Simulation summary

Compound, Symmetry, Method, Result
TlPbPS₄, "Pnma, No. 62", r2SCAN + spin-orbit coupling, spin-splitting energy ΔE (VB) 0.00 meV; valence-band spin-splitting constant 0.00 eV Å; energy separation of the spin-split conduction bands 0.00 meV; conduction-band spin-splitting constant α 0.00 eV Å
NaBa₄B₃N₆, "Im3̄m, No. 229", r2SCAN + spin-orbit coupling, spin-splitting energy ΔE (VB) 0.00 meV; valence-band spin-splitting constant 0.00 eV Å; energy separation of the spin-split conduction bands 0.00 meV; conduction-band spin-splitting constant α 0.00 eV Å
Ag₂BeGeS₄, "I4̄, No. 82", r2SCAN + spin-orbit coupling, spin-splitting energy ΔE (VB) 2 meV; valence-band spin-splitting constant 0.07 eV Å; energy separation of the spin-split conduction bands 0.00 meV
CsHgHF6, Cm, r2SCAN + spin-orbit coupling, spin-splitting energy ΔE (VB) 0.00 meV; valence-band spin-splitting constant 0.12 eV Å; energy separation of the spin-split conduction bands 0.00 meV
C₁₆H₈Cl₂Cu₂N₄O₂, "P1̄, No. 2", r2SCAN + spin-orbit coupling, spin-splitting energy ΔE (VB) 0.00 meV; valence-band spin-splitting constant 0.00 eV Å; energy separation of the spin-split conduction bands 0.00 meV; conduction-band spin-splitting constant α 0.00 eV Å
rubidium technetium fluoride RbTcF₈, "P4/nmm, No. 129", r2SCAN + spin-orbit coupling, spin-splitting energy ΔE (VB) 0.00 meV; valence-band spin-splitting constant 0.00 eV Å; energy separation of the spin-split conduction bands 0.00 meV; conduction-band spin-splitting constant α 0.00 eV Å
InSe3, P1, r2SCAN + spin-orbit coupling, spin-splitting energy ΔE (VB) 59 meV; energy separation of the spin-split conduction bands 60 meV
platinum sulfide PtS, "P4₂/mmc, No. 131", r2SCAN + spin-orbit coupling, spin-splitting energy ΔE (VB) 0.00 meV; valence-band spin-splitting constant 0.00 eV Å; energy separation of the spin-split conduction bands 0.00 meV; conduction-band spin-splitting constant α 0.00 eV Å